First-principles data

L12 NbRu3 (space group Pm-3m), V substituting for Nb, 1 in 8 by HSE06 -> substitution energy 0.41 eV